According to GGA-PBEsol, Ta2VNi [P4/mmm] has a unit-cell volume (Z = 1) of 58.54 Å³.
At the BEEF-vdW level, HfNb3N4 [I4/mmm] shows a unit-cell volume of 177.1 Å³ and a number of formula units Z of 2.
At the SCAN+rVV10 level, SnZrS2Te2 [Cm] shows a unit-cell volume of 339.8 Å³ and a number of atoms in the cell of 12.
At the MACE-MPA-0 (machine-learned potential) level, Ba2ScBiZr2O9 [Cmmm] shows a unit-cell volume (30 atoms) of 445.6 Å³.